Computed values

Compound  Symmetry  Functional  Remark  Result
monoclinic Rb₂LaBiTe₂S₂  P2/m  HSE06  -  cell volume (8 atoms) 283.9 Å³
trigonal TaNb₂MoP₄  P3m1  optB86b-vdW  -  cell volume (8 atoms) 123.8 Å³
rhombohedral SrHfF₆  R3̄m  rev-vdW-DF2  -  cell volume (hexagonal axes) 341.6 Å³; number of atoms in the cell 24
hexagonal Tl₃OAt  P6₃/mmc  r2SCAN+rVV10  -  cell volume (10 atoms) 292.1 Å³
hexagonal SrCdBi  P6̄m2  r2SCAN  -  cell volume 100.2 Å³; number of formula units Z 1; volume per atom 33.40 Å³
tetragonal Li₂MgSnS₄  I4̄  r2SCAN  -  cell volume 356.3 Å³; number of atoms in the cell 16
Cu4OCl2  I4/mmm  PET-OMat-S (machine-learned potential)  doubtful: it relaxed to a cell whose proportions differ from the given one's by over 8%  cell volume 222.8 Å³; number of formula units Z 2
trigonal BeCdHgSe₃  P3m1  r2SCAN  -  cell volume (Z = 1) 150.0 Å³
trigonal LiBiF₆  P312  PET-MAD-S 1.6 (machine-learned potential)  -  cell volume 103.6 Å³; number of atoms in the cell 8
tetragonal La₃Sc₃Hg₂C₂  P4̄m2  PBEsol  -  cell volume (10 atoms) 220.9 Å³
rhombohedral Hf₂ZrN  R3̄m  r2SCAN  -  cell volume (hexagonal axes, 12 atoms) 209.9 Å³
cubic K₂AgLuCl₆  Fm3̄m  PBE  -  cell volume 1196 Å³; number of atoms in the cell 40; volume per atom 29.90 Å³
TaP  I41md  r2SCAN+rVV10  -  cell volume (Z = 4) 125.1 Å³
trigonal CoPt₂Ni₂Si₄  P3m1  MACE-MPA-0 (machine-learned potential)  -  cell volume (9 atoms) 129.0 Å³; volume per atom 14.34 Å³
monoclinic Sr₂Ca₂Mg₂P₂BiSb  Cm  PET-MAD-S 1.6 (machine-learned potential)  -  cell volume 578.1 Å³; number of atoms in the cell 20; volume per atom 28.90 Å³
hexagonal Sc₃AgAl₃Ge₂  P6̄2m  PET-OMAD-S (machine-learned potential)  -  cell volume 159.1 Å³; number of atoms in the cell 9; volume per atom 17.68 Å³
monoclinic Mg₂Ru₃O₈  C2/m  r2SCAN  -  cell volume 286.8 Å³; number of atoms in the cell 26
cubic CaYAgGa  F4̄3m  vdW-DF-C09  -  cell volume 367.0 Å³; number of formula units Z 4
rhombohedral Zr₂VFe₃  R3̄m  LDA  doubtful: it relaxed to a cell whose proportions differ from the given one's by over 8%  cell volume (hexagonal axes) 243.8 Å³; number of formula units Z 3
tetragonal Zr₂₁S₈  I4/m  r2SCAN  -  cell volume 1155 Å³; number of formula units Z 2
ZnO  P63mc  r2SCAN  -  cell volume 141.6 Å³; number of atoms in the cell 12
YAlO3  R-3c  PBEsol  -  cell volume (hexagonal axes) 301.4 Å³; number of atoms in the cell 30; volume per atom 10.05 Å³
tetragonal Ti₆IrCo  I4/mmm  PBEsol  -  cell volume (Z = 2) 239.9 Å³; volume per atom 14.99 Å³
brookite TiO₂  Pbca  LDA  -  cell volume (24 atoms) 250.0 Å³; volume per atom 10.42 Å³
cubic HfRh₂Zn  Fm3̄m  r2SCAN  -  cell volume 241.4 Å³; number of atoms in the cell 16
orthorhombic Ta₂Ag  Fmmm  PET-MAD-S 1.6 (machine-learned potential)  doubtful: it relaxed to a cell whose proportions differ from the given one's by over 8%  cell volume 212.4 Å³; number of atoms in the cell 12
monoclinic Fr₂Na₃I₂Cl₃  Cm  PET-MAD-S 1.6 (machine-learned potential)  -  cell volume 736.4 Å³; number of atoms in the cell 20
monoclinic Hf₃Zr₄N₇  C2/m  PET-OMat-S (machine-learned potential)  -  cell volume (28 atoms) 334.1 Å³; volume per atom 11.93 Å³
rhombohedral Al₄C₃  R3̄m  MACE-MPA-0 (machine-learned potential)  -  cell volume (hexagonal axes) 244.5 Å³; number of formula units Z 3
monoclinic HfTi₂N₃  C2/m  r2SCAN+SOC  -  cell volume 122.8 Å³; number of formula units Z 2
zinc-blende SiGe  F4̄3m  GFN1-xTB (tight binding)  -  cell volume 185.2 Å³; number of atoms in the cell 8
monoclinic ZnWO₄  P2/c  r2SCAN  -  cell volume 131.6 Å³; number of atoms in the cell 12